First-principles data

formula & space group & functional & remark & result \\
\hline
RbNS3 & R3m & PET-MAD-S 1.6 (machine-learned potential) & - & wavenumber of the lowest-lying optical phonon at the Brillouin zone centre (negative if imaginary) 37.21 cm-1 \\
CrCoGe & P6$_{3}$/mmc & HISS & doubtful: it relaxed to a cell whose proportions differ from the given one's by over 8% & wavenumber of the lowest-lying optical phonon at the Brillouin zone centre (negative if imaginary) -271.9 cm-1 \\
V3AgCu & I4mm & PBEsol & - & wavenumber of the lowest-lying optical phonon at the Brillouin zone centre (negative if imaginary) 130.6 cm-1; phonon resistivity ρ$_{ph}$ perpendicular to c at room temperature 36.30 μΩ-cm; phonon resistivity ρ$_{ph}$ parallel to c at room temperature 46.78 μΩ-cm; electron-phonon coupling strength λ 0.576; electron mean free path (EMFP) at room temperature 3.080 nm \\
SrCa$_{4}$CdS$_{6}$ & C2/m & PBEsol & - & wavenumber of the lowest-lying optical phonon at the Brillouin zone centre (negative if imaginary) 63.78 cm-1; one-third of the trace of the high-frequency dielectric tensor 5.573; direction-averaged n(0) 2.361 \\